Simulation summary

Crystal	Space group	System	Method	Average distance from each atom to its closest neighbor [Å]	out-of-plane distance between the outermost atoms [Å]	Average layer spacing d_avg [Å]
indium monosulfide (InS)	C2/m	2D sheet, 2L	PBE+D3(BJ)	2.552	7.391	4.349